Simulation summary

Pd8Zn2Se (P4/mmm) by r²SCAN => mean Bader charge (Pd) -0.13 e, mean Bader charge (Zn) 0.58 e, mean Bader charge (Se) -0.13 e
rhombohedral ScMg8Pd6 (R-3) by r²SCAN => mean Bader charge (Sc) 1.55 e, mean Bader charge (Mg) 1.49 e, mean Bader charge (Pd) -2.25 e
BaPdRuO6 (P312) by r²SCAN => mean Bader charge (Ba) 1.71 e, mean Bader charge (Pd) 1.56 e, mean Bader charge (Ru) 2.21 e, mean Bader charge (O) -0.91 e
YRhIn4 (Cmcm) by r²SCAN => mean Bader charge (Y) 1.63 e, mean Bader charge (Rh) -1.21 e, mean Bader charge (In) -0.11 e
monoclinic BaTeSe4 (C2/c) by r2SCAN+rVV10 => mean Bader charge (Ba) 1.49 e, mean Bader charge (Te) 0.43 e, mean Bader charge (Se) -0.48 e
orthorhombic Ti3Rh2Si3 (Cmcm) by r²SCAN => mean Bader charge (Ti) 1.39 e, mean Bader charge (Rh) -1.47 e, mean Bader charge (Si) -0.42 e
orthorhombic KGdBeSe3 (Cmcm) by r2SCAN+rVV10 => mean Bader charge (K) 0.82 e, mean Bader charge (Gd) 1.85 e, mean Bader charge (Be) 1.62 e, mean Bader charge (Se) -1.43 e
SrSiH6 (R-3m) by r²SCAN => mean Bader charge (Sr) 1.55 e, mean Bader charge (Si) 2.82 e, mean Bader charge (H) -0.73 e
orthorhombic Fe3Co2Ni3 (Immm) by r²SCAN => mean Bader charge (Fe) 0.32 e, mean Bader charge (Co) -0.03 e, mean Bader charge (Ni) -0.30 e
orthorhombic Ba3Ni (Cmcm) by r2SCAN+rVV10 => mean Bader charge (Ba) 0.58 e, mean Bader charge (Ni) -1.70 e
huntite-type CeSc3(BO3)4 by r2SCAN+U => mean Bader charge (Ce) 2.25 e, mean Bader charge (Sc) 2.18 e, mean Bader charge (B) 2.42 e, mean Bader charge (O) -1.54 e
tetragonal LaNiPdSbAs (P4/nmm) by r²SCAN => mean Bader charge (La) 1.60 e, mean Bader charge (Ni) -0.38 e, mean Bader charge (Pd) -0.40 e, mean Bader charge (Sb) -0.21 e, mean Bader charge (As) -0.61 e